Simulation summary

We ran r²SCAN on a Zr3GeO8(001) slab in I-42m (terminated by 2 O, with 2 Zr beneath, from the bulk band edges) and found that its E_vac − E_VBM is 8.00 eV.

We ran r²SCAN on SrPtIn3 in I4mm and found that its Pt 5d PDOS per atom integrated over occupied states is 9.2, its platinum 5d band centre (filled states only, Fermi level at zero) is -3.07 eV, its In 5s PDOS per atom integrated over occupied states is 1.2, its indium 5s band centre (filled states only, Fermi level at zero) is -5.58 eV, its In 5p PDOS per atom integrated over occupied states is 2.2 and its indium 5p band centre (filled states only, Fermi level at zero) is -2.86 eV.